- K2NiF4-type F4MgRb2, +3% uniaxial strain along [100]: HSE lowest optical phonon at the zone centre (negative if imaginary) 78.03 cm⁻¹